Calculated properties

Within SevenNet-0+D3(BJ) (machine-learned potential), K2SrZn2Se4 (potassium strontium zinc selenide) [C2/m, #12] is found to have a conventional cell volume (18 atoms) of 492.6 Å³ and a volume per atom of 27.37 Å³.
NaCo3S5 (sodium cobalt sulfide) [Cmcm, #63] was studied in r2SCAN, where its conventional cell volume equals 546.8 Å³ and its number of atoms in the cell equals 36.
intermetallic Ti2Cu2WRu3 [P4mm, #99] was studied in HSE06, where its conventional cell volume equals 111.2 Å³ and its number of formula units Z equals 1.
Within PBE, Ti10CrSb5 (titanium chromium antimonide) [I422, #97] is found to have a conventional cell volume (Z = 2) of 581.8 Å³.
Within PBEsol, intermetallic Au7Pt2 [P-31m, #162] is found to have a conventional cell volume (Z = 1) of 148.6 Å³.
Gd(OH)3 [P63/m] was studied in r2SCAN, where its conventional cell volume equals 125.6 Å³ and its number of atoms in the cell equals 14.
Within r2SCAN+U, Cu1 Ge2 Ni1 O6 [C2/c, #15] is found to have a conventional cell volume (Z = 4) of 436.8 Å³ and a volume per atom of 10.92 Å³.
intermetallic BaPtBi [P-6m2, #187] was studied in r2SCAN, where its conventional cell volume equals 94.17 Å³ and its number of atoms in the cell equals 3.